First-principles data

Compound; Space group; Case; Method; Result
ordered Mg0.5Hg0.5S; No. 115; biaxially strained by +2% in the (001) plane; DFT-PBEsol; "hole effective mass mh* harmonically averaged over directions 0.335 m0; modulus of rigidity (Hill average) 16.74 GPa; VRH Young's modulus 45.57 GPa; C11 89.68 GPa; C12 37.68 GPa"
ordered Ga0.25Al0.75As; No. 156; -; DFT-PBEsol; hole effective mass mh* harmonically averaged over directions 0.210 m0
zinc-blende AlAs; No. 216; uniaxially strained by -2.4% along [110]; DFT-PBEsol; "hole effective mass mh* harmonically averaged over directions 0.240 m0; energy relative to the unstrained structure 4.509 meV/atom; axial stress under uniaxial loading (tensile positive) -2.644 GPa"
rock-salt SrS; Fm-3m; -; DFT-PBEsol; hole effective mass mh* harmonically averaged over directions 0.509 m0